Computed values

Na2ErSbS4 (P2/m) was studied in r2SCAN shifted to the HSE06 gap (remark: 4f levels left out), where its theoretical absorption onset relative to the band gap equals 0.27 eV, its direct optical absorption onset E_onset at 10 μm⁻¹ equals 3.04 eV, its α_dir(589 nm) equals 0.00 per μm and its theoretical maximum power conversion efficiency of a 0.5 μm thick solar cell from direct absorption equals 12.7 %.
Within r2SCAN shifted to the HSE06 gap, Cs3F8Te (I-42m, no. 121) is found to have a theoretical absorption onset relative to the band gap of 0.09 eV, a direct optical absorption onset E_onset at 10 μm⁻¹ of 1.51 eV, an α_dir(589 nm) of 0.00 per μm and a theoretical maximum power conversion efficiency of a 0.5 μm thick solar cell from direct absorption of 6.5 %.